Simulation summary

At the DFT-r2SCAN level, ZrPtGe in F4̄3m, No. 216 shows a ΔE_hull of 0.0 meV per atom, an E_coh per atom of 6.21 eV atom⁻¹, a volumetric mass density of 10.15 g/cm^3 and a ΔHf (incl. SOC) of -1.118 eV atom⁻¹.

According to DFT-r2SCAN, HfZrSi₂ in Pmc2₁, No. 26 has a real permittivity ε′ at 633 nm of 0.68 and an imaginary part of the dielectric function at 633 nm of 19.

At the DFT-r2SCAN level, Mg₂CdZnO₄ in I4̄2m, No. 121 shows a C11 of 153 GPa, a C12 of 114 GPa, a C13 of 114 GPa, a C33 of 141 GPa, a C44 of 62.9 GPa and a C66 of 61.4 GPa.

At the DFT-r2SCAN level, Mg2Cr3VS8 in R-3m shows a valence-band hole effective mass within the ab plane of 3.3 m_e and an effective hole mass along the crystallographic c axis of 1.4 m_e.